Simulation summary

| formula | space group | method | remark | result |
|---|---|---|---|---|
| cubic Lu6In2O | Fm-3m, No. 225 | MACE-MPA-0 (machine-learned potential) | - | volume of the conventional unit cell (36 atoms) 850.9 Å³ |
| cubic ZrP2 | Pa-3, No. 205 | PBE | - | volume of the conventional unit cell (Z = 4) 254.6 Å³; volume per atom 21.22 Å³ |
| tetragonal Pu4LuCo3 | I4/mcm, No. 140 | PBEsol | doubtful | volume of the conventional unit cell (32 atoms) 596.0 Å³ |
| LiNaO | P4/nmm | HSE06 | - | volume of the conventional unit cell (6 atoms) 73.86 Å³; volume per atom 12.31 Å³ |
| monoclinic Ti4HfRuC2N4 | C2, No. 5 | PBE+D3(BJ)-ATM | - | volume of the conventional unit cell 240.4 Å³; number of atoms in the cell 24 |
| monoclinic ICl | P21/c, No. 14 | revTPSS | it relaxed far from the starting structure | volume of the conventional unit cell 940.5 Å³; number of atoms in the cell 16; volume per atom 58.78 Å³ |
| monoclinic Zr6Ni2ON | C2/m, No. 12 | PET-OMAD-S (machine-learned potential) | - | volume of the conventional unit cell 313.2 Å³; number of atoms in the cell 20 |
| monoclinic SrIr2O5 | C2/m, No. 12 | r²SCAN | - | volume of the conventional unit cell (Z = 4) 379.2 Å³; volume per atom 11.85 Å³ |
| orthorhombic EuCl2 | Pnma, No. 62 | PBE | - | volume of the conventional unit cell (Z = 4) 312.7 Å³ |
| monoclinic NbNO2F6 | C2/m, No. 12 | rev-vdW-DF2 | - | volume of the conventional unit cell (Z = 2) 275.8 Å³ |
| monoclinic Cd2TaN3 | C2/m, No. 12 | PET-OMAD-S (machine-learned potential) | - | volume of the conventional unit cell 296.1 Å³; number of formula units Z 4 |
| hexagonal Li2BaPb3 | P6/mmm, No. 191 | r²SCAN | - | volume of the conventional unit cell (6 atoms) 171.1 Å³ |